Simulation summary

Rb2NaYBr6 (P21/c) | r2SCAN+rVV10 | formation energy relative to the convex hull 0.0 meV atom⁻¹ | atomization energy per atom 3.66 eV per atom | theoretical density 3.76 g/cm^3
FrBiS2 (R-3m) | r2SCAN+rVV10 | formation energy relative to the convex hull 0.0 meV atom⁻¹ | theoretical density 6.67 g/cm^3 | spin-orbit-corrected formation energy per atom -0.805 eV per atom
MgGaAlSe4 (I-4) | r2SCAN+rVV10 | formation energy relative to the convex hull 1 meV atom⁻¹ | atomization energy per atom 3.81 eV per atom | theoretical density 4.12 g/cm^3
SrEuCl4 (P4/mmm) | r2SCAN+rVV10 | formation energy relative to the convex hull 17 meV atom⁻¹ | atomization energy per atom 4.47 eV per atom | theoretical density 3.82 g/cm^3
RaGa2SiSe6 (P1) | r2SCAN+rVV10 | formation energy relative to the convex hull 0.0 meV atom⁻¹ | atomization energy per atom 3.93 eV per atom | theoretical density 5.40 g/cm^3 | spin-orbit-corrected formation energy per atom -1.052 eV per atom
Fr2PBr5 (I4mm) | r2SCAN+rVV10 | formation energy relative to the convex hull 40 meV atom⁻¹ | theoretical density 4.67 g/cm^3 | spin-orbit-corrected formation energy per atom -1.182 eV per atom
AcAlNpO6 (P312) | r2SCAN+U | formation energy relative to the convex hull 19 meV atom⁻¹ | theoretical density 7.46 g/cm^3